DFT results

With HSE06 + SOC, we obtain for electrons in SrSi6N8 (Imm2) a thermopower at 900 K for a doping level of 1e+18 cm⁻³ of -683 μV K⁻¹, a thermopower at 900 K for a doping level of 1e+19 cm⁻³ of -485 μV K⁻¹, a thermopower at 900 K for a doping level of 1e+20 cm⁻³ of -288 μV K⁻¹ and a thermopower at 900 K for a doping level of 1e+21 cm⁻³ of -106 μV K⁻¹.